First-principles data

Q: What does HISS give for a nanosheet of MoTe2?
A: The ionization potential (IP) is 5.3 eV.

Q: What does DFT-HSE06 give for a (001)-oriented In2AsP surface in P-4m2 (outermost layer half a plane of In, subsurface P, from the bulk band edges)?
A: The surface ionization potential (IP) is 5.0 eV.

Q: What does r²SCAN+U give for a (101)-oriented Ca3Mn2O6 surface in I4/mmm (outermost layer MnO, subsurface O, from the bulk band edges)?
A: The surface ionization potential (IP) is 4.2 eV.

Q: What does DFT-r2SCAN give for a (001)-oriented AgCu2NbTe4 surface in P-42m?
A: The surface ionization potential (IP) is 4.5 eV.